{"formula": "orthorhombic SiP2", "sg": "Pbam, orthorhombic", "xc": "r2SCAN+rVV10 and r2SCAN", "frequency of the strongest IR mode [1/cm]": 490, "maximum IR mode intensity [km/mol]": 197, "sum of IR intensities [km/mol]": 497, "max. polar LO freq. [1/cm]": 540}
{"formula": "SnGeSe2", "sg": "Pmc21, orthorhombic", "xc": "r2SCAN+rVV10 and r2SCAN", "frequency of the strongest IR mode [1/cm]": 140, "maximum IR mode intensity [km/mol]": 505, "sum of IR intensities [km/mol]": 1408, "max. polar LO freq. [1/cm]": 222}
{"formula": "Bi4Te5S", "sg": "Cm", "xc": "r2SCAN+rVV10 and r2SCAN", "frequency of the strongest IR mode [1/cm]": 64, "maximum IR mode intensity [km/mol]": 1149, "sum of IR intensities [km/mol]": 6226, "max. polar LO freq. [1/cm]": 218}
{"formula": "La2AgCuO2Te2", "sg": "P-4m2, tetragonal", "xc": "r2SCAN", "frequency of the strongest IR mode [1/cm]": 273, "maximum IR mode intensity [km/mol]": 3076, "sum of IR intensities [km/mol]": 5787, "max. polar LO freq. [1/cm]": 504}